DFT results

## C2 N4 O4 Te3 (C2/c)
rVV10 results
computed smallest direct gap: 0.449 eV

## Ba2 S4 Sn1 (P2₁/c), for T = 300 K
r2SCAN+rVV10 results
lattice thermal conductivity: 0.56 W/(m K)
isotopically pure lattice thermal conductivity: 0.56 W/(m K)
lattice thermal conductivity in 100 nm grains: 0.51 W/(m K)
lattice thermal diffusivity: 0.41 mm²/s
isochoric heat capacity: 1.35 MJ/(m³ K)
heat capacity weighted anharmonic linewidth percent of frequency: 4.8